* Li3PS4 (space group Cm): DFT-r2SCAN cell volume 317.8 Å³, number of formula units Z 2, volume per atom 19.86 Å³
* TaNbW14 (space group Cmmm): DFT-r2SCAN unit-cell volume 515.8 Å³, number of formula units Z 2
* Te$_{4}$O$_{6}$ClF$_{3}$ (space group P1): HSE06+D3 conventional cell volume (Z = 1) 234.6 Å³
* cubic Cs$_{2}$HfBr$_{6}$: DFT-r2SCAN cell volume 1322 Å³, number of formula units Z 4
* RbMgCuTe2 (space group I-4m2): DFT-r2SCAN unit-cell volume 301.1 Å³, number of formula units Z 2
* MgS (space group Pm$\bar{3}$m): DFT-r2SCAN unit-cell volume (Z = 3) 126.8 Å³
* HfTa$_{4}$C$_{4}$ (space group I4/m): DFT-r2SCAN cell volume V 225.4 Å³, number of atoms in the cell 18
* Co2WSi2 (space group I4/mmm): DFT (LDA) cell volume 118.9 Å³, number of atoms in the cell 10, volume per atom 11.89 Å³
* LuMn2Ge2 (space group I4/mmm): PET-OMat-S (machine-learned potential) cell volume V (Z = 2) 163.1 Å³, volume per atom 16.31 Å³
* C$_{4}$H$_{10}$N$_{4}$O$_{2}$ (space group P2$_{1}$/c): r²SCAN+D3(BJ)-ATM conventional cell volume 315.5 Å³, number of formula units Z 2
* AgTiSnS4 (space group Imma): DFT-r2SCAN volume of the conventional unit cell (28 atoms) 597.5 Å³
* YAsPoTe3 (space group P4mm): r²SCAN+D4 volume of the conventional unit cell 178.7 Å³, number of formula units Z 1